Compound & Symmetry & Theory & Result \\
\hline
Pt$_2$Ni & I4/mmm & DFT-PBEsol & cell volume (Z = 2) 81.49 Å³ \\
Co$_2$ScC & P6$_2$22 & DFT-PBEsol & cell volume V 133.3 Å³; number of formula units Z 3 \\
TiNaCsO$_3$ & Cmcm & DFT-PBE & volume of the conventional unit cell (Z = 4) 394.6 Å³ \\
CuPt$_2$Hf & I4/mmm & r²SCAN+SOC & conventional cell volume (Z = 2) 123.2 Å³ \\
Nb2MoReSe8 & P3m1 & r²SCAN+rVV10 & volume of the unit cell (Z = 1) 257.4 Å³ \\
RhCoSi$_4$ & P4/mmm & PET-OMAD-S (machine-learned potential) & unit cell volume 81.87 Å³; number of atoms in the cell 6 \\
AlCo$_3$ & Fm$\bar{3}$m & DFT-PBEsol & volume of the unit cell (Z = 4) 175.7 Å³ \\
ScLi$_2$Rb$_3$F$_9$ & P$\bar{3}$m1 & DFT-r2SCAN & unit cell volume (Z = 1) 212.1 Å³ \\
MgSmN$_2$S & P4/nmm & r²SCAN+rVV10 & unit cell volume 345.2 Å³; number of formula units Z 4 \\
Ti2GeN & R-3m & DFT-r2SCAN & cell volume V (hexagonal axes, Z = 3) 155.3 Å³; volume per atom 12.94 Å³ \\
NaAuTe & Pnma & DFT-r2SCAN & conventional cell volume 362.0 Å³; number of formula units Z 4 \\
GaTaF$_5$ & Immm & PBE+D3(BJ) & unit cell volume (Z = 2) 287.5 Å³ \\